{"formula": "Ti₀.₅Zr₀.₅S₃", "sg": "P2₁/m, #11", "case": "random mixed crystal", "xc": "HSE", "theoretical band gap with spin-orbit coupling [eV]": 1.50, "theoretical least direct gap [eV]": 1.53, "theoretical gap bowing [eV]": 0.18}
{"formula": "VP2O7", "sg": "P21", "xc": "r2SCAN+U and HSE06", "largest shear thickness coupling k2 [%]": 2.3, "largest clamped film e31f [C/m²]": 0.49, "largest harvesting figure [GPa]": 2.4}
{"formula": "Al4AsSbBi2", "sg": "P2/m", "case": "at 2 GPa", "xc": "N12", "density of states within about 0.2 eV of the Fermi level [states/eV per atom]": 0.398}
{"formula": "Sc3 Si1 Te2", "sg": "C2/m, #12", "xc": "r²SCAN", "shear modulus [GPa]": 45, "Young's modulus [GPa]": 110}
{"formula": "PuPt", "sg": "Cmcm", "xc": "GGA-PBEsol", "formation energy [eV/atom]": -0.9}
{"formula": "SrGa2Ge2O8", "sg": "P21/c", "case": "Mg on Ga's site, site 4e at 0.43 0.08 0.73", "xc": "r2SCAN with HSE06 band edges", "emission width at 300 K (electron capture at charge 0) [eV]": 0.72}
{"formula": "In1 Ir2 Sc1", "sg": "P4/mmm, #123", "xc": "r²SCAN", "resistivity rise at 300 K [% per K]": 0.35, "resistivity at 77 K [μΩ cm]": 1.9, "resistivity of 8nm wire along best of three axes at 300 K [μΩ cm]": 20, "current weighted mean free path at 300 K [nm]": 33, "Drude lifetime at 300 K [fs]": 43, "electronic thermal conductivity by Wiedemann Franz at 300 K [W/(m K)]": 71}
{"formula": "Cu1 P2 Pd1 Sr2", "sg": "P6̄m2, #187", "xc": "r²SCAN", "quadrupole coupling size (Cu) [MHz]": 53.1, "highest NQR line (Cu) [MHz]": 26.6}